[r2SCAN] Cu2TiO4 in Imma: energy advantage of parallel spin alignment over the best alternative arrangement = 14.8 meV per magnetic atom